DFT results

According to r2SCAN with HSE06 band edges, v_{N} in α-germanium(IV) nitride (Wyckoff 6c, x = 0.0, y = 0.68, z = 0.04, at equilibrium with the competing phases the host would decompose into) (remark: further charges may be stable) has a formation energy for E_F in the middle of the band gap of 2.71 eV.

According to B3PW91, 4H-ZnS [P63mc] (-1% uniaxial strain along [1-100]) has a calculated bandgap of 3.5 eV. Measurements on unstrained ZnS (4H, P63mc) find a band gap of 3.85 eV.

At the r2SCAN+D3(BJ) level, a sheet of monoclinic ordered Zr₀.₆Ti₀.₄S₂ [C2/m] (2 monolayers) (remark: doubtful) shows a hole effective mass (harmonic mean over directions) of 0.249 m_0.

According to r2SCAN+rVV10 with HSE06 band edges, Te_{Cd} in tetragonal ordered Cd₀.₇₅Zn₀.₂₅Te [I4̄2m] (crystallographic site 4d, (x, y, z) = (0, 0.5, 0.25)) has a ZPL energy for electron capture by the +1 charge state of 1.23 eV, an E_rel (e⁻ capture at q = +1) of 0.43 eV, an average phonon energy ⟨ħω⟩ for electron trapping at a defect of charge +1 of 14 meV, a lower bound on the electron–phonon coupling strength (Huang–Rhys S) for electron capture at defect charge +1 of 30.2, a classical barrier for nonradiative electron capture in the +1 charge state of 0.38 eV and a peak photon energy emitted if electron capture by the +1 charge state is radiative of 0.81 eV.

According to DFT-r2SCAN, PbCd(SeO3)2 [R-3] has a Pb-site V_zz of 0.085 ×10²¹ V/m², an EFG asymmetry (Pb) of 0.00, a Cd-site V_zz of -2.04 ×10²¹ V/m², an EFG asymmetry (Cd) of 0.00, a Se-site V_zz of -34.1 ×10²¹ V/m² and an EFG asymmetry (Se) of 0.00.

According to HSE06 + SOC, the In₀.₆₈₇₅Ga₀.₃₁₂₅As₀.₅P₀.₅–InₓGa₁₋ₓP (x = 0.875) heterointerface, coherently strained to (001)-oriented InP has a conduction band offset E_c(second layer) − E_c(first layer) of 0.176 eV, a valence band offset E_v(first layer) − E_v(second layer) of 0.224 eV, a calculated energy gap of the first layer of 0.945 eV and a calculated energy gap of the second layer of 1.345 eV.

According to r2SCAN+rVV10, triclinic Br₈I₂PaRb [P1̄] has an energy above the hull (EAH) of 29 meV atom⁻¹, a cohesive energy of 3.02 eV atom⁻¹, a D_calc of 4.49 g/cm^3 and a formation energy with SOC of -1.153 eV atom⁻¹.

According to DFT-r2SCAN, tetragonal BiZr₂ [I4/mmm] has an unscreened Drude ħω_p of 3.62 eV, a smallest eigenvalue of the unscreened plasma frequency tensor of 2.45 eV, an energy of the lowest-lying plasmon of 16.91 eV, a localized surface plasmon resonance quality factor −ε_1/ε_2 at 633 nm of 0.07, an opaque-surface solar absorptance α_sol of 47 % and a fraction of daylight transmitted by a 10-nm-thick film of 33 %.